First-principles data

Mn16O31Se (space group Cm) by HSE06 hybrid DFT => V/N 9.4 Å³/atom
MnCuYGe2 (space group I-4m2), +1.5% uniaxial deformation along [110], cell otherwise fixed by DFT (PBEsol) => D(E) averaged from about 0.2 eV below to about 0.2 eV above EF 0.521 states/eV per atom, spin polarization near EF -27.15 %, largest local magnetic moment (spin contribution) 2.933 μ_B, ΔE vs. the undeformed cell 1.928 meV per atom, uniaxial stress (+ tensile, − compressive) 2.422 GPa
Ni3Ca2Ba2C5(100) surface (space group C2/m), top layer Ca, then C by r2SCAN meta-GGA => average surface stress (fxx + fyy)/2 (positive in tension) 1.1 N/m
SnV2BaO6 (space group P4/mmm) by SevenNet-0 (machine-learned potential) (remark: without LO-TO splitting) => top zone-centre optical mode 618 cm-1